[r2SCAN+U] Rb₂LiFeF₆ (rubidium lithium iron fluoride) [P3̄m1, no. 164]: volume of the unit cell (Z = 1) = 152.7 Å³
[DFT-PBEsol] Cd₆S₂SeTe₃ [P3m1, no. 156]: volume of the unit cell (Z = 1) = 357.8 Å³